AgLaCu [P4/nmm] by HSE → unit cell volume (Z = 2) 139.9 Å³
W2AuPd3 [Pmm2] by EAM (force field) → unit cell volume (6 atoms) 98.70 Å³
In₅AlN₆ [P4̄m2] by PET-OMat-S (machine-learned potential) → unit-cell volume 180.5 Å³, number of formula units Z 1, volume per atom 15.05 Å³
CsRbInGaO₄ [I4̄] by HSE → volume of the conventional unit cell (16 atoms) 301.4 Å³, volume per atom 18.84 Å³
BaSrScBiO₆ [R3] by MACE-MPA-0 (machine-learned potential) → unit cell volume (hexagonal axes) 445.1 Å³, number of atoms in the cell 30
Sc₃VH₈ [Pm3̄m] by r²SCAN → conventional cell volume (Z = 1) 97.68 Å³, volume per atom 8.140 Å³
C10F8 [P21/c] by HSE06+D3(BJ) → unit cell volume (Z = 2) 460.3 Å³
SrHfO₃ [Cmcm] by GGA-PBE → volume of the unit cell 276.0 Å³, number of formula units Z 4
TaTe₄ [P4/mcc] by GGA-PBE → conventional cell volume 302.3 Å³, number of atoms in the cell 10
TiVCr₄ [F4̄3m] by HSE → unit cell volume 299.6 Å³, number of atoms in the cell 24
Ag₄Ir₅ [I4/mmm] by MACE-MPA-0 (machine-learned potential) → unit cell volume (18 atoms) 284.4 Å³, volume per atom 15.80 Å³
RaMoF6 [R-3m] by r²SCAN → cell volume V (hexagonal axes) 377.6 Å³, number of formula units Z 3
WMoO6 [Imma] by DFT-LDA → cell volume (32 atoms) 434.7 Å³
VNbO₄ [I4̄m2] by GGA-PBEsol → conventional cell volume (Z = 2) 143.5 Å³
WNiIr₂ [P4/mmm] by r²SCAN → volume of the conventional unit cell (Z = 1) 54.84 Å³
Ba₄SiCl₄ [C2/m] by HSE → conventional cell volume 732.5 Å³, number of formula units Z 2
B2 TiPd [Pm3̄m] by PET-OMat-S (machine-learned potential) → unit cell volume 31.98 Å³, number of formula units Z 1
Cd₂Hg₃Se₂S₃ [Cm] by GGA-PBEsol → unit cell volume 531.9 Å³, number of formula units Z 2
Fr₄Ca₃Br₁₀ [I4/mmm] by r2SCAN+rVV10 → cell volume V (Z = 2) 1307 Å³
Zr₃MoRu₂Si₃ [Amm2] by MACE-MPA-0 (machine-learned potential) → unit-cell volume (Z = 2) 293.2 Å³, volume per atom 16.29 Å³
PtPdSi₂ [Pmn2₁] by DFT-LDA → conventional cell volume (Z = 2) 116.4 Å³, volume per atom 14.55 Å³
TaFe₃ [P6₃/mmc] by r²SCAN → unit cell volume 104.3 Å³, number of atoms in the cell 8, volume per atom 13.04 Å³
Cu₂TlAlS₃Se [P1] by HSE → unit cell volume (8 atoms) 170.0 Å³
C6H8P2 [P21/c] by rVV10 → unit cell volume (Z = 2) 329.0 Å³, volume per atom 10.28 Å³
Zn₂TeSe [P4̄m2] by PBEsol+D3(BJ) → unit cell volume 99.48 Å³, number of formula units Z 1
BaTl₂In₂ [I4/mmm] by r²SCAN → cell volume (10 atoms) 317.4 Å³, volume per atom 31.74 Å³
Cs5BaPd9Se12 [Cmme] by r²SCAN → unit cell volume (108 atoms) 3121 Å³
Al2ReO3(CN)3 [R3] by r²SCAN → cell volume (hexagonal axes) 429.5 Å³, number of atoms in the cell 36
K3HoSi3O9 [Pmn21] by r²SCAN → volume of the unit cell 1030 Å³, number of formula units Z 4
CaWO₄ [I4₁/a] by r2SCAN+U → conventional cell volume 311.8 Å³, number of formula units Z 4
SnO₂ [P3₂21] by revPBE → cell volume V 176.0 Å³, number of formula units Z 3, volume per atom 19.56 Å³
Zr₂TiN₄ [Cmc2₁] by r²SCAN → unit cell volume (Z = 4) 317.5 Å³